Task: estimate the r²SCAN+U result for LaVF5 (space group C2/c).
Answer: electron density-of-states effective mass 44 m_0, effective density of states in the conduction band at 300 K 7.2e+21 per cm³, spacing of the two lowest conduction bands in the spin channel of the CBM 0.00 eV, energy offset to the CBM of the other spin channel 0.00 eV, effective hole mass 7.2 m_0 and density-of-states mass m_d* for holes 8.9 m_0